orthorhombic IrPdSi$_2$ (space group Pmc2$_1$, no. 26)
functional: r²SCAN
bulk elastic modulus: 194 GPa

Li4OI2 (space group I4/mmm)
functional: GGA-PBEsol
bulk elastic modulus: 24 GPa